{"compound": "In2Ga2PAs3", "space_group": "R3m", "system": "at 1 GPa", "method": "DFT-LDA", "theoretical band-gap energy [eV]": 0.00}
{"compound": "trigonal Sn2CrMoS8", "space_group": "#156", "method": "r²SCAN+rVV10", "remark": "not the ground state", "magnetic moment [Bohr magnetons per atom]": 0.17}
{"compound": "tetragonal Mg4Rh5Ga", "space_group": "#123", "method": "DFT (r2SCAN)", "Rh 4d contribution to N(EF) in states per eV per Rh atom": 0.51, "Ga 4s contribution to N(EF) in states per eV per Ga atom": 0.023, "Ga 4p contribution to N(EF) in states per eV per Ga atom": 0.23}
{"compound": "NaYO2", "space_group": "P63/mmc", "system": "+2% uniaxial strain along [11-20]", "method": "hybrid DFT (HSE06)", "theoretical minimum direct band gap [eV]": 5.509, "E(ε) − E(0) [meV/atom]": 3.515, "applied uniaxial stress (σ > 0 for tension) [GPa]": 3.976}